DFT results

r2SCAN+D3(BJ) run on Al3Cu2ZnZr2Sc (Amm2, #38) finished: unit cell volume = 298.4 Å³, number of atoms in the cell = 18, volume per atom = 16.58 Å³
r2SCAN+rVV10 run on pyrite-type SnN2 finished: unit cell volume (Z = 4) = 130.9 Å³
DFT-PBE run on TaNbC2 (R-3m) finished: unit cell volume (hexagonal axes, 12 atoms) = 135.0 Å³, volume per atom = 11.25 Å³
PET-OMat-S (machine-learned potential) run on MnFeNi2 (Pmmm) (remark: not the ground state; doubtful: it relaxed to a cell whose proportions differ from the given one's by over 8%) finished: volume of the unit cell (4 atoms) = 46.87 Å³
DFT (r2SCAN) run on Li3BeO5P (P2_1, #4) finished: conventional cell volume = 179.8 Å³, number of atoms in the cell = 20
PET-OMat-S (machine-learned potential) run on AlPtCoTi (I-4m2, #119) finished: unit cell volume = 110.9 Å³, number of formula units Z = 2, volume per atom = 13.86 Å³
r2SCAN+D3(BJ) run on GaIn3Se2S2 (R3m, #160) finished: unit cell volume (hexagonal axes) = 640.0 Å³, number of formula units Z = 3
DFT (r2SCAN) run on TaNbP2O10 (Amm2) finished: cell volume V = 376.7 Å³, number of formula units Z = 2
DFT-PBEsol run on TiFe2Ga (Fm-3m) finished: cell volume V (16 atoms) = 190.3 Å³, volume per atom = 11.89 Å³
WC run on Hg2SSe (P-4m2, #115) finished: conventional cell volume (4 atoms) = 109.5 Å³, volume per atom = 27.38 Å³
DFT-PBEsol run on PdIrGe2 (Pmc2_1, #26) finished: volume of the conventional unit cell = 124.9 Å³, number of formula units Z = 2
r2SCAN+U+rVV10 run on TiBO3 (C2/c) finished: unit cell volume = 188.2 Å³, number of formula units Z = 4, volume per atom = 9.410 Å³